Calculated properties

Task: estimate the LDA result for Zn<sub>3</sub>Al<sub>2</sub>S<sub>5</sub>Se (space group R3, no. 146).
Answer: calculated minimum vertical band gap 2.143 eV

Q: What does r²SCAN give for Cd<sub>2</sub>(SO<sub>4</sub>)(OH)<sub>2</sub> (space group C2/c, no. 15)?
A: The root-mean-square displacement of Cd along one axis at 298 K is 0.104 Å, the root-mean-square displacement of H along one axis at 298 K is 0.170 Å, the root-mean-square displacement of S along one axis at 298 K is 0.098 Å and the root-mean-square displacement of O along one axis at 298 K is 0.125 Å.

Q: What does r²SCAN give for a (10-14)-oriented surface of CaGaSn (space group P6<sub>3</sub>/mmc, no. 194) (terminated by Ga over Sn)?
A: The electron work function is 4.0 eV.

Q: What does r²SCAN give for Ca₂TlN (space group Cmcm, #63)?
A: The reflectivity for light of wavelength 450 nm is 37 %, the reflectivity for light of wavelength 550 nm is 39 %, the reflectivity for light of wavelength 633 nm is 51 % and the reflectivity for light of wavelength 650 nm is 54 %.

Q: What does r²SCAN+U give for La<sub>2</sub>ZnNiO<sub>6</sub> (space group C2/m, no. 12) (remark: without LO-TO splitting)?
A: The highest optical phonon frequency at Γ is 660 cm-1.

Q: What does optB88-vdW give for a neutral Zn vacancy in BaSrAg2Zn2 (space group P-3m1) (24-atom cell, from the pure elements) (remark: doubtful: it includes the strain energy of another functional's geometry)?
A: The E<sub>f</sub> is 0.6 eV.

Q: What does r²SCAN+U give for MnSnSbO<sub>6</sub> (space group C2/c, no. 15)?
A: The energy separation between the spin-up and spin-down valence band maxima is 0.20 eV and the E<sub>CBM</sub>(opposite spin) − E<sub>CBM</sub> is 1.97 eV.

Experimentally, PbZrF6 (Cmme) has a density of 5.9 g/cm³.
Task: estimate the r²SCAN result for PbZrF<sub>6</sub> (space group Cmme, no. 67).
Answer: density 6.07 g/cm^3

Q: What does r²SCAN+rVV10 give for La4BiTe2Se (space group P2/m)?
A: The La 5d contribution to N(E<sub>F</sub>) in states per eV per La atom is 0.73, the La 4f contribution to N(E<sub>F</sub>) in states per eV per La atom is 0.16, the Bi 6s contribution to N(E<sub>F</sub>) in states per eV per Bi atom is 0.003, the Bi 6p contribution to N(E<sub>F</sub>) in states per eV per Bi atom is 0.10, the Te 5s contribution to N(E<sub>F</sub>) in states per eV per Te atom is 0.004 and the Te 5p contribution to N(E<sub>F</sub>) in states per eV per Te atom is 0.067.

Q: What does DD-PBE0 give for Ag<sub>2</sub>SiSe<sub>3</sub> (space group Cc, no. 9) (P = 6 GPa)?
A: The calculated band-gap energy is 1.8 eV.

Q: What does r²SCAN give for K2Mg(H2P2O7)2·2H2O (space group P-1) (at 300 K)?
A: The third-order force as a percentage of the second-order force for classical thermal displacements is 16.

Q: What does HSE06 give for niobium on the hafnium site in a-Hf<sub>33.33</sub>O<sub>66.67</sub> (at.%) (averaged over sites) (remark: this method missed its lab check; a learned potential made the glass)?
A: The vertical trap level above the valence band edge for q = -1 → 0 is 3.43 eV and the vertical (Franck–Condon) -1 → 0 transition level below the CBM is 2.19 eV.

Task: estimate the r²SCAN+SOC result for electron transport in Ca<sub>3</sub>SiO<sub>4</sub>Br<sub>2</sub> (space group P-1, no. 2).
Answer: Seebeck coefficient S at T = 600 K and doping concentration 1e+18 cm⁻³ -469 uV/K, Seebeck coefficient S at T = 600 K and doping concentration 1e+19 cm⁻³ -275 uV/K and Seebeck coefficient S at T = 600 K and doping concentration 1e+20 cm⁻³ -109 uV/K

Q: What does MACE-MPA-0 (machine-learned potential) give for GeSi<sub>8</sub>C (space group R3m, no. 160) (P = 4 GPa)?
A: The atomic volume is 18 Å³ per atom.

Task: estimate the HISS result for a (110)-oriented surface of La<sub>5</sub>NS<sub>4</sub> (space group I4/mmm, no. 139) (d<sub>slab</sub> = 8.6 Å) (remark: doubtful: it includes the strain energy of another functional's geometry).
Answer: γ<sub>surf</sub> 0.5 J/m2

Task: estimate the r²SCAN result for Pd<sub>6</sub>S (space group P-31c, no. 163).
Answer: B<sub>0</sub> 154 GPa